{"formula": "hexagonal CrV₄Zr₉", "sg": "P6₃/mmc", "xc": "GGA-PBE", "volume of the conventional unit cell (28 atoms) [Å³]": 549.6}
{"formula": "orthorhombic Sn₂MnZr₄Hf₂", "sg": "Amm2", "xc": "HISS", "volume of the conventional unit cell [Å³]": 380.9, "number of atoms in the cell": 18, "volume per atom [Å³]": 21.16}
{"formula": "tetragonal TiZn₂SiO₆", "sg": "P4/mmm", "xc": "SevenNet-l3i5 (machine-learned potential)", "volume of the conventional unit cell [Å³]": 100.1, "number of atoms in the cell": 10, "volume per atom [Å³]": 10.01}
{"formula": "MgCdS2", "sg": "R3m", "xc": "mBEEF", "volume of the conventional unit cell (hexagonal axes) [Å³]": 289.6, "number of formula units Z": 3}
{"formula": "monoclinic TaGaSrS₅", "sg": "C2/c", "xc": "vdW-DF-cx", "volume of the conventional unit cell (Z = 4) [Å³]": 732.7, "volume per atom [Å³]": 22.90}
{"formula": "orthorhombic CuPt₅", "sg": "Amm2", "xc": "r²SCAN", "volume of the conventional unit cell (12 atoms) [Å³]": 178.2}
{"formula": "tetragonal KRbBrI", "sg": "P4/mmm", "xc": "DFT-LDA", "volume of the conventional unit cell [Å³]": 157.0, "number of formula units Z": 1}
{"formula": "trigonal Zr₃Br₂Cl₄", "sg": "P3m1", "xc": "HSE06+D3", "volume of the conventional unit cell (9 atoms) [Å³]": 209.2}
{"formula": "monoclinic BiAg₂TeI₃", "sg": "Cm", "xc": "r2SCAN+rVV10", "volume of the conventional unit cell (Z = 2) [Å³]": 500.9, "volume per atom [Å³]": 35.78}
{"formula": "monoclinic Mo₇W", "sg": "P2/m", "xc": "EAM (force field)", "volume of the conventional unit cell [Å³]": 125.5, "number of formula units Z": 1}
{"formula": "ordered Hf₀.₅Zr₀.₅O₂", "sg": "P-4m2", "xc": "GGA-PBE", "volume of the conventional unit cell [Å³]": 68.64, "number of atoms in the cell": 6, "volume per atom [Å³]": 11.44}
{"formula": "orthorhombic Cd₃Cs₂Se₄", "sg": "Ibam", "xc": "r2SCAN+rVV10", "volume of the conventional unit cell (Z = 4) [Å³]": 1149}